Calculated properties

Crystal, Symmetry, System, Functional, Result
Ga2AlN2As, "P3m1, trigonal", -, revTPSS, density of electronic states g(E) within roughly 0.4 eV on either side of the Fermi level 0.124 states/eV per atom
Zr3NbO, "Pm-3m, cubic", "substitutional sulfur on the oxygen site, 1 in 8", MGGAC, density of electronic states g(E) within roughly 0.4 eV on either side of the Fermi level 0.682 states/eV per atom
V11Ru, "C2/m, monoclinic", -, DFT (r2SCAN), density of electronic states g(E) within roughly 0.4 eV on either side of the Fermi level 1.266 states/eV per atom
TiNbZn4, "F-43m, cubic", "neutral zinc vacancy, 24-atom cell", HISS, density of electronic states g(E) within roughly 0.4 eV on either side of the Fermi level 0.618 states/eV per atom
Hf3CuZn8, "Cm, monoclinic", "neutral nitrogen interstitial, 36-atom cell", DFT (r2SCAN), density of electronic states g(E) within roughly 0.4 eV on either side of the Fermi level 0.484 states/eV per atom
MgAu5Ag2, "C2/m, monoclinic", "neutral magnesium vacancy, 32-atom cell", SOGGA11, density of electronic states g(E) within roughly 0.4 eV on either side of the Fermi level 0.296 states/eV per atom
Ni6In5Sn, "R32, rhombohedral", +0.75% shear strain between [0001] and [1-100], DFT (PBEsol), density of electronic states g(E) within roughly 0.4 eV on either side of the Fermi level 0.545 states/eV per atom; strain energy E_s 0.150 meV per atom; shear stress τ 0.376 GPa
La3Y3Zn3AlGa2, "Imm2, orthorhombic", -, vdW-DF, density of electronic states g(E) within roughly 0.4 eV on either side of the Fermi level 0.803 states/eV per atom
Ni5Cu7, "P3m1, trigonal", at 1.5 GPa, SOGGA, density of electronic states g(E) within roughly 0.4 eV on either side of the Fermi level 0.937 states/eV per atom; spin polarization P close to the Fermi level -34.10 %; maximum local spin moment 0.457 μ_B
LiScPdGe, "P-43m, cubic", -, AM05, density of electronic states g(E) within roughly 0.4 eV on either side of the Fermi level 0.472 states/eV per atom
Ta4Nb3, "R-3m, rhombohedral", -, AM05, density of electronic states g(E) within roughly 0.4 eV on either side of the Fermi level 1.363 states/eV per atom
BaPdSn3, "Fmm2, orthorhombic", -, rev-vdW-DF2, density of electronic states g(E) within roughly 0.4 eV on either side of the Fermi level 0.411 states/eV per atom